Computed values

MnSrOS in Cmc2$_1$, no. 36 | r²SCAN | field gradient Vzz (Sr) 6.15 ×10²¹ V/m² | field gradient's asymmetry (Sr) 0.73 | quadrupole coupling size (Sr) 45.4 MHz | highest NQR line (Sr) 7.22 MHz | field gradient Vzz (Mn) -6.95 ×10²¹ V/m² | field gradient's asymmetry (Mn) 0.38
WVCu$_6$Se$_8$ in F$\bar{4}$3m, no. 216 | r²SCAN | theoretical band gap with spin-orbit coupling 0.10 eV
β-HgS in F-43m, temperature: 300 | Boltzmann equation in r²SCAN+rVV10 | mean width of the phonons, as a share of their frequency, at 300 K by the Boltzmann equation in r2SCAN 15.29 %
PdNa$_2$S$_2$ in Cmc2$_1$, no. 36 | r²SCAN | shear modulus 17.7 GPa | Young's modulus 46.8 GPa | Poisson ratio 0.32 | density 3.61 g/cm³ | hydrostatic bulk modulus 41.5 GPa | universal anisotropy index 1.7